Calculations on tetragonal PtPdAgF₆ (space group P4₂nm, no. 102) with DFT-r2SCAN yield a volume of the unit cell of 268.4 Å³, a number of formula units Z of 2 and a volume per atom of 14.91 Å³. With rev-vdW-DF2, we obtain for orthorhombic MoWSTe₃ (space group Imm2, no. 44) a volume of the unit cell of 571.3 Å³ and a number of atoms in the cell of 24. Calculations on tetragonal Zn₃CdTe₄ (space group P4̄m2, no. 115) with r²SCAN+D3(BJ)-ATM yield a volume of the unit cell of 237.8 Å³ and a number of formula units Z of 1. With DFT-PBEsol, we obtain for monoclinic IrFeSb₅Te (space group C2/m, no. 12) a volume of the unit cell of 767.0 Å³ and a number of formula units Z of 4. Calculations on tetragonal MoWTa₃B₅O₂₀ (space group I4₁md, no. 109) with DFT-HSE06 yield a volume of the unit cell of 1054 Å³ and a number of formula units Z of 4. With DFT-PBEsol, we obtain for hexagonal RbIBr₂ (space group P6₃/mmc, no. 194) a volume of the unit cell (Z = 2) of 425.8 Å³. With PBEsol+D3(BJ), we obtain for monoclinic InCsSe₂ (space group C2/c, no. 15) a volume of the unit cell of 527.1 Å³ and a number of formula units Z of 4. With DFT-r2SCAN, we obtain for monoclinic Ni₂V₃ (space group C2/c, no. 15) a volume of the unit cell of 240.4 Å³, a number of atoms in the cell of 20 and a volume per atom of 12.02 Å³. Calculations on tetragonal MnCuSb (space group I4̄m2, no. 119) with DFT-PBEsol yield a volume of the unit cell of 108.7 Å³ and a number of formula units Z of 2. With BEEF-vdW, we obtain for tetragonal AgZr₂Hf (space group P4/mmm, no. 123) a volume of the unit cell of 87.10 Å³, a number of atoms in the cell of 4 and a volume per atom of 21.77 Å³. With MS2, we obtain for antifluorite Mg₂Ge a volume of the unit cell (Z = 4) of 258.6 Å³. Calculations on tetragonal MoGeSi (space group I4mm, no. 107) with DFT-r2SCAN yield a volume of the unit cell (6 atoms) of 85.14 Å³. Calculations on tetragonal Zr₄N₂O₅ (space group I4cm, no. 108) with MACE-MPA-0+D3(BJ) (machine-learned potential) yield a volume of the unit cell of 1068 Å³ and a number of formula units Z of 8. With DFT-r2SCAN, we obtain for monoclinic CrBaTeO₆ (space group C2, no. 5) a volume of the unit cell of 265.7 Å³ and a number of atoms in the cell of 18. With PBE+D3(BJ), we obtain for tetragonal ZrMgO₃ (space group P4mm, no. 99) a volume of the unit cell (Z = 1) of 71.30 Å³ and a volume per atom of 14.26 Å³. With r²SCAN+D3(BJ), we obtain for W2Mo2S3Te5 (space group Pm) a volume of the unit cell of 276.1 Å³ and a number of formula units Z of 1. Calculations on hexagonal ScH₂Cl (space group P6/mmm, no. 191) with PET-OMat-S (machine-learned potential) yield a volume of the unit cell of 54.50 Å³ and a number of formula units Z of 1. With DFT-PBE, we obtain for orthorhombic AlErF₆ (space group Imma, no. 74) a volume of the unit cell of 616.3 Å³, a number of atoms in the cell of 32 and a volume per atom of 19.26 Å³. With r²SCAN+D3(BJ), we obtain for tetragonal CTe₂ (space group P4₂/mnm, no. 136) a volume of the unit cell of 218.3 Å³, a number of formula units Z of 2 and a volume per atom of 36.38 Å³. Calculations on tetragonal Ni₉CoFeMn (space group P4mm, no. 99) with DFT-PBEsol yield a volume of the unit cell of 127.5 Å³ and a number of formula units Z of 1. Calculations on orthorhombic Hf₂GaO₄ (space group Pmn2₁, no. 31) with DFT-r2SCAN yield a volume of the unit cell of 945.0 Å³, a number of formula units Z of 10 and a volume per atom of 13.50 Å³. With HSEsol, we obtain for chalcopyrite InCuSe₂ (space group I4̄2d, no. 122) a volume of the unit cell (Z = 4) of 383.4 Å³. Calculations on cubic RuCo₇ (space group Im3̄m, no. 229) with DFT-PBEsol yield a volume of the unit cell of 179.2 Å³ and a number of formula units Z of 2. Calculations on Ag3NiNbO5 (space group P1) with r²SCAN+U yield a volume of the unit cell (Z = 2) of 267.6 Å³.